Computed values

r2SCAN gives a HfB2/Si(100) Schottky junction an interface energy of 2.40 J m⁻².

r²SCAN+U gives AgHfVO5 (Pna21) (no spin) a theoretical smallest direct band-gap energy Eg,dir of 2.53 eV.

r²SCAN with spin–orbit coupling gives NbPOCl8 (Pnma) a hole-band spin splitting of 0.00 meV, a VB spin-splitting coefficient α of 0.00 eV Å, a conduction-band spin splitting of 0.00 meV and a coefficient α of the linear-in-k spin splitting in the conduction band of 0.00 eV Å.

PET-MAD-S 1.6 (machine-learned potential) gives MgZrPd2 (P6_3/mmc) an isotropic shear modulus μ (Hill approximation) of 37.37 GPa, an isotropic Young's modulus in the Voigt–Reuss–Hill (VRH) scheme of 100.8 GPa, a total energy with respect to the Fm-3m structure of 17.23 meV atom⁻¹, a Voigt-Reuss-Hill Poisson ratio ν_VRH of 0.349, a speed of sound (longitudinal, polycrystalline) of 4.583 km/s and a speed of sound (shear waves, polycrystal) of 2.208 km/s.